[HSE06+D3(BJ)] Ag2TiCl6 [R-3]: formation enthalpy = -1.21 eV per atom
[DFT-r2SCAN] intermetallic Nb2PtGa [P4/mmm]: Nb 4d partial density of states at the Fermi level per eV per Nb atom = 0.98, Pt 5d partial density of states at the Fermi level per eV per Pt atom = 0.47, Ga 4s partial density of states at the Fermi level per eV per Ga atom = 0.023, Ga 4p partial density of states at the Fermi level per eV per Ga atom = 0.20
[r2SCAN with HSE06 band edges] PoO2 [Fm-3m], O vacancy: (0/+2) thermodynamic transition level above the valence band edge = 2.27 eV, (0/+2) thermodynamic transition level below the conduction band edge = 0.31 eV
[DFT-r2SCAN] intermetallic SmCuPb [P63/mmc]: G-modulus = 43.9 GPa, modulus of elasticity in tension = 110 GPa, Poisson ratio = 0.25, D_calc = 9.89 g cm⁻³, K = 69.1 GPa, universal anisotropic index = 0.40
[r2SCAN+rVV10] Ba2Sb2As [Immm]: wavelength of the dip in R(λ) = 480 nm, dip reflectance = 45 %
[r2SCAN+rVV10 with HSE06 band edges] magnesium tellurite molybdate [P21212], substitutional thulium impurity at the tellurium site: ZPL energy for electron capture by the 0 charge state = 2.55 eV, E_rel (e⁻ capture at q = 0) = 1.28 eV, mean phonon energy of the q → q − 1 electron-capture transition with q = 0 = 42 meV, HR factor S, lower limit (e⁻ capture, charge state 0) = 30.7, classical energy barrier to non-radiative electron capture by the defect in charge state 0 = 0.31 eV, PL peak position for radiative electron capture by the 0 charge state = 1.27 eV
[r2SCAN+rVV10] intermetallic Ca3Ir [Cmcm]: minimum calcium–iridium bond distance d_min = 2.88 angstrom
[r2SCAN+U] calcium niobium molybdenum oxide Ca2NbMoO6 [C2/m]: 4d-projected electron count per Nb site in the occupied bands = 2.6, DOS-weighted average of E − E_VBM over occupied Nb 4d states = -5.37 eV, 4d-projected electron count per Mo site in the occupied bands = 4.1, DOS-weighted average of E − E_VBM over occupied Mo 4d states = -3.08 eV, 2p-projected electron count per O site in the occupied bands = 5.1, DOS-weighted average of E − E_VBM over occupied O 2p states = -3.92 eV
[r2SCAN+U and HSE06] Mg2MnSbO6 [P1] (remark: signs depend on the cell's orientation): piezoelectric strain constant d31 = 0.9 pC/N, piezoelectric strain constant d32 = 1.9 pC/N, piezoelectric strain constant d33 = -1.7 pC/N, piezoelectric strain constant d34 = -4.9 pC/N, piezoelectric strain constant d35 = 1.0 pC/N, piezoelectric strain constant d36 = -0.4 pC/N
[DFT-r2SCAN] yttrium gold tin sulfide YAuSnS3 [Pnma]: average on-site force constant of Y = 125 N/m, average on-site force constant of Au = 118 N/m, average on-site force constant of Sn = 71 N/m, average on-site force constant of S = 117 N/m
[DFT-r2SCAN] intermetallic Ca12Zn5In [Immm], (101) face, In-terminated, with Zn beneath and, on the other side, Zn-terminated, with Ca beneath: mean surface energy γ = 0.65 J m⁻², mean tensile surface stress averaged over in-plane directions = 0.0 N/m
[DFT-r2SCAN] intermetallic La3Sn2 [P4/mbm]: total spin magnetic moment with spin-orbit coupling = 0.88 μB per formula unit
[DFT-HSE06] lanthanum niobium oxide LaNb3O9 [P21/m], (10-1) face, La-terminated, with 2 O beneath, from the bulk band edges: valence band maximum below the vacuum level = 6.80 eV
[DFT-r2SCAN] Li2ScPuO6 [R3]: formation enthalpy = -2.71 eV per atom
[DFT-r2SCAN] intermetallic CaMg2Ag [Cmcm]: cell volume per atom = 24.7 Å^3/atom
[PET-OMAD-S (machine-learned potential)] KGaS2 [I4/mcm]: cell volume per atom = 22.5 Å^3/atom
[r2SCAN+U] HoMnO3 [Pnma], at 600 K: median mean free path Λ of thermal energy carriers = 12 nm, median vg (heat carriers) = 2.7 km/s, median phonon lifetime (heat-carrying modes) = 3.9 ps
[DFT-r2SCAN] intermetallic VCuAl [P4/nmm]: elastic tensor component C11 = 215 GPa, elastic tensor component C12 = 138 GPa, elastic tensor component C13 = 105 GPa, elastic tensor component C33 = 243 GPa, elastic tensor component C44 = 104 GPa, elastic tensor component C66 = 122 GPa
[DFT (LDA)] titanium niobium carbide TiNb3C4 [Pm-3m]: electronic density of states near the Fermi level (within about 0.2 eV) = 0.325 states/eV per atom
[r2SCAN+rVV10] barium aluminum phosphide Ba4AlP4 [P42/nmc]: μ_0M_s = 0.036 T, spin polarization at the Fermi level = -68 %
[DFT-HSE06] lithium strontium hafnium fluoride Li2SrHfF8 [I-4]: computed Eg (direct) = 9.52 eV, computed SOC-corrected band gap = 9.44 eV, computed SOC-corrected minimum direct gap = 9.51 eV
[r2SCAN+U] lanthanum iron palladium oxide La2FePdO6 [C2/m]: cell volume per atom = 12.7 Å^3/atom
[DFT-r2SCAN] intermetallic LaAu4In5 [C2/m]: density of electronic states at εF = 0.44 per eV per atom
[LC-ωPBE] C2Cl4N3P [Cmcm], at 0.5 GPa: computed electronic band gap = 10.92 eV
[DFT-r2SCAN] intermetallic U6Ni [I4/mcm]: DOS at the Fermi level (SOC included) = 1.90 per eV per atom
[r2SCAN+rVV10 with HSE06 band edges] Fm-3m LaSe(100) on P-4m2 InGaAs2(100) [zincblende (110)] (remark: this method failed a lab check: a barrier's change between two metals on one substrate): electron Schottky barrier = -0.114 eV, hole Schottky barrier = 0.673 eV
[r2SCAN+rVV10 with HSE06 band edges] MgTiO3(01-12) (R-3)/AlN(11-20) (P63mc) interface: valence band offset Ev(film) − Ev(substrate) = -1.31 eV, conduction band offset Ec(film) − Ec(substrate) = -1.69 eV
[DFT-r2SCAN] SrCuSn [P-6m2]: color coordinate L* = 76, a* coordinate in CIELAB color space = -4, b* coordinate in CIELAB colour space = 16, CIELAB chroma = 16
[DFT-r2SCAN] tungsten molybdenum platinum nitride WMo2PtN [P4/mmm]: computed electronic band gap = 0.00 eV
[DFT-r2SCAN] Co2Pt [Pnma]: D_calc = 13.82 g cm⁻³, formation energy with respect to competing phases = 41 meV/atom, cohesive energy = 5.13 eV per atom, density of states at the Fermi energy = 0.74 per eV per atom
[DFT-r2SCAN] lanthanum nickel zirconium nitride LaNiZr2N4 [Cmcm]: G-modulus = 118 GPa, modulus of elasticity in tension = 297 GPa, Poisson ratio = 0.26, D_calc = 7.10 g cm⁻³, K = 204 GPa, universal anisotropic index = 0.09
[DFT-r2SCAN] intermetallic Zr2IrZn6 [P-3m1]: reflectivity (450 nm) = 51 %, reflectivity (550 nm) = 52 %, reflectivity (633 nm) = 53 %, reflectivity (650 nm) = 54 %